First-principles data

crystal; space group; functional; stiffness matrix element C11 [GPa]; stiffness matrix element C12 [GPa]; stiffness matrix element C13 [GPa]; stiffness matrix element C33 [GPa]; stiffness matrix element C44 [GPa]
Zr5AgIn3; P63/mcm, No. 193; r2SCAN; 192; 75.3; 48.7; 199; 43.7